First-principles data

r2SCAN gives O12Ru2Tb5 (No. 12) a unit cell volume (38 atoms) of 503.1 Å³.

r2SCAN predicts that Mn3O20Ta7 (No. 65) has a cell volume (Z = 2) of 705.6 Å³.

MEAM (force field) gives CoFe2Ni (No. 51) a unit-cell volume (16 atoms) of 183.9 Å³ and a volume per atom of 11.49 Å³.

r2SCAN predicts that AuLiSnZn (No. 216) has a unit cell volume of 279.1 Å³ and a number of atoms in the cell of 16.

PBEsol gives CuTiCrS4 (Imma) a cell volume V of 469.7 Å³ and a number of atoms in the cell of 28.

PBE predicts that Be2F7Lu (No. 65) has a volume of the conventional unit cell (40 atoms) of 834.8 Å³ and a volume per atom of 20.87 Å³.

r2SCAN+U gives weberite F7InNa2Ni a unit cell volume of 558.8 Å³, a number of formula units Z of 4 and a volume per atom of 12.70 Å³.

r2SCAN+rVV10 predicts that CaZn3Ge2 (C2/m) has a cell volume (Z = 4) of 441.0 Å³.

r2SCAN gives w-BN a unit cell volume (4 atoms) of 23.65 Å³.

r2SCAN gives BeF4LiNa (No. 148) a unit-cell volume (hexagonal axes, Z = 18) of 1463 Å³.

PET-OMat-S (machine-learned potential) gives MoNbRu2 (No. 99) a conventional cell volume (4 atoms) of 63.08 Å³.

r2SCAN gives SrRuTeO6 (P-31c) a conventional cell volume of 255.3 Å³, a number of formula units Z of 2 and a volume per atom of 14.18 Å³.

r2SCAN predicts that InLu2Pt2 (No. 127) has a cell volume (10 atoms) of 208.2 Å³ and a volume per atom of 20.82 Å³.

Stillinger-Weber (force field) gives S2TeZn3 (No. 156) a unit cell volume of 137.3 Å³ and a number of formula units Z of 1.

optB86b-vdW gives AsSTe (No. 2) a cell volume V (6 atoms) of 162.3 Å³ and a volume per atom of 27.05 Å³.

r2SCAN gives SbNO (Cc) a unit cell volume of 242.9 Å³, a number of atoms in the cell of 12 and a volume per atom of 20.24 Å³.